Calculated properties

Calculations on ordered Al₀.₆₂₅In₀.₃₇₅ (Amm2) with mBEEF yield a unit cell volume of 338.0 Å³ and a number of atoms in the cell of 16. With MACE-MPA-0 (machine-learned potential), we obtain for CoPt₂Cu₂ (R3m) a unit cell volume (hexagonal axes, Z = 3) of 203.3 Å³ and a volume per atom of 13.56 Å³. With r2SCAN+rVV10, we obtain for MoGa₂ (Fddd) a unit cell volume of 360.5 Å³ and a number of atoms in the cell of 24. With r2SCAN+rVV10, we obtain for Hg₂PCl₂ (C2/m) a unit cell volume of 471.2 Å³, a number of atoms in the cell of 20 and a volume per atom of 23.56 Å³. Calculations on Pb₂SSe (C2/m) with PW91 yield a unit cell volume of 460.6 Å³, a number of formula units Z of 4 and a volume per atom of 28.79 Å³. With GFN1-xTB (tight binding), we obtain for TaSi₅CGe₅ (P3m1) a unit cell volume (12 atoms) of 241.1 Å³. With r2SCAN+U, we obtain for KTlTi2V2O10 (Pna21) a unit cell volume (64 atoms) of 970.9 Å³. With DFT-PBE, we obtain for Nd7Fe4B9 (C2/m) a unit cell volume (Z = 2) of 719.2 Å³. With SevenNet-0 (machine-learned potential), we obtain for GeSiN₂O (Cc) a unit cell volume of 264.0 Å³ and a number of formula units Z of 4. With rVV10, we obtain for BN (P6̄m2) a unit cell volume (4 atoms) of 36.07 Å³. Calculations on Ti3Ni2Ga (P4/mmm) with DFT-PBEsol yield a unit cell volume of 82.89 Å³ and a number of atoms in the cell of 6. Calculations on WP (I4₁md) with r2SCAN-L yield a unit cell volume (Z = 4) of 117.2 Å³.